| Formula | Space group | Case | Theory | Remark | Result |
|---|---|---|---|---|---|
| AgBC₄N₄ | P4̄3m | -1% uniaxial deformation along [001] | r2SCAN | - | atomic volume 18.9 A^3/atom |
| Cs₂AgInCl₆ double perovskite | Fm3̄m | electrons | r2SCAN + SOC | - | thermoelectric power at 900 K and a carrier density of 1e+18 cm⁻³ -482 μV K⁻¹; thermoelectric power at 900 K and a carrier density of 1e+19 cm⁻³ -287 μV K⁻¹; thermoelectric power at 900 K and a carrier density of 1e+20 cm⁻³ -117 μV K⁻¹ |
| Ti5Mn4Ru | P4/mmm | - | r2SCAN | - | lightness (L*) 75; colour parameter a* 1; b* (CIELAB color) 0.00; chroma C* 1 |
| CaNiCuZn | R3m | - | r2SCAN | - | mean atoms-in-molecules (AIM) basin volume for Ca 15.3 Å3; mean atoms-in-molecules (AIM) basin volume for Ni 19.6 Å3; mean atoms-in-molecules (AIM) basin volume for Cu 19.2 Å3; mean atoms-in-molecules (AIM) basin volume for Zn 18.6 Å3 |
| Sr₂In₂O₅ | C2/m | N_O defect, site multiplicity 4, Wyckoff letter i, coordinates 0.35, 0, 0.08 | r2SCAN with HSE06 band edges | - | (0/-1) acceptor level above the valence band 1.67 eV; (0/-1) acceptor level below the conduction band 1.36 eV |
| RbNaS | P4/nmm | - | r2SCAN | - | E_form -1.28 eV atom⁻¹ |
| TiCu2Ga | F-43m | - | PBEsol | - | C44 88.23 GPa; isotropically averaged Drude plasma energy 4.334 eV; orientation-averaged ρλ product 11.37 10⁻¹⁶ Ω m²; Poisson's ratio (Voigt–Reuss–Hill average) 0.360 |
| Br | I4/mmm | - | PBEsol+D3 | - | density of states within about 0.2 eV of the Fermi energy 0.433 states/eV per atom; Fermi velocity averaged over the Fermi surface 12.62 10⁵ m/s |
| ReP3 | Pnma | - | r2SCAN | - | principal EFG component V_zz at the Re site 38.1 ×10²¹ V/m²; η of the EFG at Re 0.40; abs(C_Q) for Re 1786 MHz; highest nuclear quadrupole resonance frequency of rhenium 520 MHz |
| Ba3Ge2N2 | P21/m | - | r2SCAN+rVV10 | - | resistivity scaling figure of merit ρ_0 × λ 56.1 10⁻¹⁶ Ω m²; resistivity times electron mean free path along the axis where the product is smallest 19.7 10⁻¹⁶ Ω m²; degree of current spin polarization (negative when minority-spin dominated) 0.00 % |
| Ba₂NBr | R3̄m | - | r2SCAN+rVV10 | - | slope of E_g versus pressure -52.1 meV/GPa; calculated V(dE_g/dV) 2.31 eV; calculated hydrostatic deformation potential of the lowest direct gap (dE/d ln V) 2.31 eV; hydrostatic bulk modulus 44.4 GPa |
| Ag5AuGa2 | Immm | - | r2SCAN | - | orbital-resolved DOS at E_F for Ag 4d (eV⁻¹ per Ag atom) 0.052; orbital-resolved DOS at E_F for Au 5d (eV⁻¹ per Au atom) 0.094; orbital-resolved DOS at E_F for Ga 4s (eV⁻¹ per Ga atom) 0.12; orbital-resolved DOS at E_F for Ga 4p (eV⁻¹ per Ga atom) 0.44 |
| ZrAu | P4/nmm | - | PET-OMAD-S (machine-learned potential) | - | E_form -0.57 eV atom⁻¹ |
| perovskite RbMnF₃ | - | - | r2SCAN0 | - | E_form -3.19 eV atom⁻¹ |
| MgHfTi₂C₂ | P6₃/mmc | - | r2SCAN | - | calculated energy gap 0.00 eV |
| ErTi2Ga4 | I4/mmm | - | OFR2 | doubtful | density of states within about 0.2 eV of the Fermi energy 1.248 states/eV per atom; spin polarization P close to the Fermi level -41.88 % |